DFT results

When InAl4GaN6 (Cm, no. 8) is calculated with r²SCAN, the unit-cell volume is 271.2 Å³, the number of atoms in the cell is 24 and the volume per atom is 11.30 Å³.
We ran r²SCAN on Ti2Ni3Ge (P63/mmc) and found that its unit-cell volume is 153.6 Å³ and its number of atoms in the cell is 12.
We ran MACE-MPA-0 (a learned potential that was trained on PBE), at its own relaxed structure and not DFT's on Mn5Si3-type Zr5Si3 and found that its cell volume (16 atoms) is 304.8 Å³.
We ran BLYP on Pb3CdS4 (Pm-3m, no. 221) and found that its unit cell volume (8 atoms) is 222.5 Å³.
We ran r²SCAN on NbAgCo3Ni (R3m, no. 160) (remark: doubtful) and found that its unit-cell volume (hexagonal axes) is 229.6 Å³, its number of formula units Z is 3 and its volume per atom is 12.75 Å³.
When Zr3Pd4P2As2 (I-42m, no. 121) is calculated with GGA-PBEsol, the cell volume is 423.1 Å³ and the number of formula units Z is 2.
When CH3Cl (Cmc21) is calculated with r2SCAN+D4, the cell volume is 231.6 Å³, the number of atoms in the cell is 20 and the volume per atom is 11.58 Å³.
When Ti2CdC MAX phase is calculated with r²SCAN, the volume of the unit cell (Z = 2) is 119.3 Å³.
We ran SevenNet-0 (machine-learned potential) on Rb3BAs2 (C2/c, no. 15) (remark: doubtful: it relaxed to a cell whose proportions differ from the given one's by over 8%) and found that its volume of the conventional unit cell (24 atoms) is 879.6 Å³.
When MgSc2O (R3m, no. 160) is calculated with r2SCAN+rVV10, the volume of the conventional unit cell (hexagonal axes) is 207.0 Å³, the number of formula units Z is 3 and the volume per atom is 17.25 Å³.
We ran CHGNet 0.3.0+D3(BJ) (machine-learned potential) on BiSbTe3 (R3m, no. 160) and found that its cell volume (hexagonal axes) is 487.3 Å³, its number of formula units Z is 3 and its volume per atom is 32.49 Å³.
When beta-cristobalite SiO2 (Fd-3m, no. 227) is calculated with CHGNet 0.3.0 (machine-learned potential), the cell volume V (24 atoms) is 415.2 Å³ and the volume per atom is 17.30 Å³.
We ran PBE+U on ordered Rb0.5K0.5CrF4 (Pmmn, no. 59) and found that its unit-cell volume (24 atoms) is 368.9 Å³ and its volume per atom is 15.37 Å³.
When KCrVF6 (F-43m, no. 216) is calculated with r2SCAN+U, the volume of the conventional unit cell is 506.2 Å³, the number of atoms in the cell is 36 and the volume per atom is 14.06 Å³.
We ran MACE-MPA-0 (machine-learned potential) on K7LiO4 (P-43m, no. 215) and found that its volume of the conventional unit cell is 257.0 Å³ and its number of formula units Z is 1.
We ran MACE-MPA-0 (machine-learned potential) on Zr2WAg (P4/mmm, no. 123) and found that its unit cell volume (Z = 1) is 78.65 Å³.
When BiSBr (P21/m, no. 11) is calculated with rVV10, the volume of the unit cell is 184.3 Å³ and the number of atoms in the cell is 6.
We ran GGA-PBEsol on SrGa8 (I4/mmm, no. 139) and found that its unit cell volume (Z = 2) is 351.0 Å³.
When AgP2VSe6 (C2, no. 5) is calculated with PBE+D3(BJ), the unit cell volume is 449.5 Å³ and the number of atoms in the cell is 20.
When Al2Sc2InN5 (C2/m, no. 12) is calculated with PET-OMat-S (machine-learned potential), the cell volume V is 212.4 Å³, the number of formula units Z is 2 and the volume per atom is 10.62 Å³.
We ran BEEF-vdW on Ga4In2PSb5 (P3m1, no. 156) and found that its cell volume V is 374.7 Å³ and its number of formula units Z is 1.
When Pd2S (I41/a, no. 88) is calculated with r2SCAN+rVV10, the volume of the unit cell is 744.5 Å³ and the number of atoms in the cell is 48.
We ran r2SCAN+rVV10 on Na6MnSe4 (P63mc, no. 186) and found that its unit cell volume (Z = 2) is 536.1 Å³.
When Cu3VO6 (C2/c) is calculated with r²SCAN, the cell volume V is 490.4 Å³ and the number of atoms in the cell is 40.
When ZrNH (F-43m, no. 216) is calculated with r²SCAN, the cell volume is 125.5 Å³ and the number of formula units Z is 4.
When YNi4Cu (F-43m, no. 216) is calculated with SevenNet-0 (machine-learned potential), the unit-cell volume (24 atoms) is 324.8 Å³ and the volume per atom is 13.53 Å³.
When Tl2TeI6 (P21/c, no. 14) is calculated with r²SCAN, the volume of the conventional unit cell is 762.3 Å³ and the number of formula units Z is 2.
When In4BP2Sb3 (R3m, no. 160) is calculated with PET-OMAD-S (machine-learned potential), the unit-cell volume (hexagonal axes) is 814.9 Å³ and the number of formula units Z is 3.
We ran r²SCAN on Co2B (Fddd, no. 70) and found that its unit-cell volume (48 atoms) is 412.8 Å³.
When L12-ordered CrPt3 is calculated with PET-OMat-S (machine-learned potential), the volume of the unit cell is 59.80 Å³, the number of atoms in the cell is 4 and the volume per atom is 14.95 Å³.
We ran r²SCAN on SrAgGe2 (Pnma, no. 62) and found that its volume of the unit cell (Z = 4) is 370.2 Å³.
We ran BLYP on AlYO3 (P3m1) (remark: doubtful: it relaxed to a cell whose proportions differ from the given one's by over 8%) and found that its volume of the unit cell (Z = 1) is 67.77 Å³.